Computed values

| crystal | symmetry | case | method | remark | result |
|---|---|---|---|---|---|
| C14H4S12 | P-1 | under an applied pressure of 2 GPa | rVV10 | without LO-TO splitting | maximum zone-center phonon frequency (no LO-TO splitting) 3093 cm-1 |
| Ir2MoTa | P4/mmm | - | r²SCAN | - | mean net atomic charge of Ta from Bader analysis 1.44 e; mean net atomic charge of Mo from Bader analysis 0.69 e; mean net atomic charge of Ir from Bader analysis -1.07 e |